First-principles data

We ran r2SCAN on Rb2Ti6O13 (space group C2/m) and found that its vibrational entropy at 50 K is 25 J/(mol K), its vibrational entropy at 100 K is 94 J/(mol K), its vibrational entropy at 200 K is 256 J/(mol K), its vibrational entropy at 298 K is 399 J/(mol K), its vibrational entropy at 600 K is 712 J/(mol K) and its vibrational entropy at 1000 K is 966 J/(mol K). We ran r2SCAN on Zn2Sn2AsP3 (space group C2) and found that its CV at 50 K is 52.8 J/(mol K), its CV at 100 K is 108.0 J/(mol K), its CV at 200 K is 163.2 J/(mol K), its CV at 298 K is 180.8 J/(mol K), its CV at 600 K is 194.4 J/(mol K) and its CV at 1000 K is 197.6 J/(mol K). We ran r2SCAN on Rh3Te2 (space group Cmcm) and found that its CV at 50 K is 47.5 J/(mol K), its CV at 100 K is 92.0 J/(mol K), its CV at 200 K is 115.0 J/(mol K), its CV at 298 K is 120.0 J/(mol K), its CV at 600 K is 123.5 J/(mol K) and its CV at 1000 K is 124.5 J/(mol K). We ran PBEsol+DMFT on Nb2AlC MAX phase (ε_[11-20] = +2.4%, uniaxial) and found that its Sommerfeld coefficient γ is 4.556 mJ/(mol K²). When unstrained Nb2AlC (MAX phase, P63/mmc) is measured, the Sommerfeld coefficient is 6 mJ/(mol K²) (low-temperature heat capacity).